Computed values

stibioclaudetite (SbAsO3), Se_{As} defect; DFT-HSE06; transition level above valence band (+1/-1): 2.69 eV; transition level below conduction band (+1/-1): 1.81 eV; transition level above valence band (-1/-3): 3.53 eV; transition level below conduction band (-1/-3): 0.97 eV